La3Y3Li3Mg2Al [Imm2, no. 44] was studied in HSEsol, where its conventional cell volume (Z = 2) equals 660.8 Å³.
Cu6TaNbS8 [F-43m] was studied in r2SCAN meta-GGA, where its volume of the unit cell (64 atoms) equals 1323 Å³ and its volume per atom equals 20.67 Å³.
Within PET-OMAD-S (machine-learned potential), Ca2AgAuAs2 [Pmmn, no. 59] is found to have a volume of the conventional unit cell (Z = 2) of 260.5 Å³ and a volume per atom of 21.71 Å³.
Within DFT (PBE), Li2BiSbS4 [Pmma, no. 51] is found to have a cell volume V (Z = 2) of 337.2 Å³ and a volume per atom of 21.08 Å³.
Mn5PdS8 [C2/m, no. 12] was studied in r2SCAN meta-GGA, where its unit cell volume (28 atoms) equals 523.3 Å³.
Hf2Fe [I4/mcm, no. 140] was studied in r2SCAN meta-GGA, where its cell volume V equals 217.2 Å³ and its number of atoms in the cell equals 12.
B2 AlSb was studied in MACE-MPA-0 (machine-learned potential), where its unit cell volume equals 44.12 Å³ and its number of atoms in the cell equals 2.
B2 CoAl [Pm-3m] was studied in EAM (force field), where its volume of the conventional unit cell (Z = 1) equals 26.15 Å³.
Cu2SnSe2Br2 [R-3m, no. 166] was studied in r2SCAN meta-GGA, where its volume of the conventional unit cell (hexagonal axes, 21 atoms) equals 526.1 Å³.
Within r²SCAN+D3(BJ), CsRbLi2HfSe4 [P2] is found to have a cell volume V (9 atoms) of 271.1 Å³.
Within r2SCAN meta-GGA, NaSrBi [F-43m, no. 216] is found to have a volume of the conventional unit cell of 466.0 Å³ and a number of formula units Z of 4.
Li3N [P6/mmm] was studied in r²SCAN+D4, where its conventional cell volume (4 atoms) equals 43.16 Å³.
PdNiSi [F-43m] was studied in r2SCAN meta-GGA, where its unit cell volume equals 171.0 Å³, its number of atoms in the cell equals 12 and its volume per atom equals 14.25 Å³.
Within r2SCAN meta-GGA, huntite CaMg3(CO3)4 is found to have a unit cell volume (hexagonal axes) of 608.4 Å³ and a number of formula units Z of 3.
B3As2Sb [Imm2] was studied in OFR2, where its conventional cell volume equals 181.4 Å³ and its number of formula units Z equals 2.
Within r2SCAN meta-GGA, Sr3N2Te [P21/m] is found to have a conventional cell volume (Z = 2) of 304.0 Å³.